W6Ni7 (space group R-3m), (10-11) surface, 12.1 Å film; HSE06 (remark: doubtful: it includes the strain energy of another functional's geometry); surface energy: 3.20 J/m2
tetragonal lanthanum diiodide(001) (space group I4/mmm, tetragonal); r²SCAN+rVV10; surface energy: 0.14 J/m2
V3Mo2B6 (space group Cmmm), (081) surface; r2SCAN; surface energy: 3.05 J/m2
orthorhombic Ba4CoNbO8(111) (space group Cmmm, orthorhombic), O-terminated, with 2 Ba beneath; r²SCAN+U; surface energy: 0.84 J/m2
orthorhombic BaSrAuN(001) (space group Cmcm, orthorhombic); r2SCAN; surface energy: 0.46 J/m2
trigonal Sc2In4O9(01-11) (space group P-3c1, trigonal); r2SCAN; surface energy: 1.54 J/m2
Ba2Si3O6(TeO3)2 (space group P213), (100) surface; r2SCAN; surface energy: 0.62 J/m2
orthorhombic YSc2S4(001) (space group Cmcm, orthorhombic); r2SCAN; surface energy: 0.69 J/m2
B19 TiPt (space group Pmma), (110) surface, 4.7 Å film; HSE06 (remark: doubtful: it includes the strain energy of another functional's geometry); surface energy: 1.55 J/m2
rhombohedral GdTlSe2(11-20) (space group R-3m, rhombohedral), 8.3 Å thick; PBEsol; surface energy: 0.60 J/m2
tetragonal Cr9Ga2Si(102) (space group P4_2/mmc, tetragonal); r2SCAN; surface energy: 1.97 J/m2
Bi5TiNbWO15 (space group C2), (711) surface; r2SCAN; surface energy: 0.75 J/m2
rock-salt SnTe (space group Fm-3m), (110) surface, ending in SnTe over SnTe; r²SCAN+rVV10; surface energy: 0.45 J/m2
monoclinic InNb3O9(010) (space group P2_1, monoclinic); PBEsol (remark: may be polar); surface energy: 0.88 J/m2
orthorhombic NbPtSi(001) (space group Pnma, orthorhombic), 7.4 Å thick; HSE12 (remark: doubtful: it includes the strain energy of another functional's geometry); surface energy: 2.51 J/m2
tetragonal Ba4PtSb2(100) (space group I-42d, tetragonal); r²SCAN+rVV10; surface energy: 0.58 J/m2